- bct In(101) deposited on rhombohedral InF3(01-12): r2SCAN+rVV10 (remark: this method failed a lab check: work of separation) work of separation 0.628 J/m²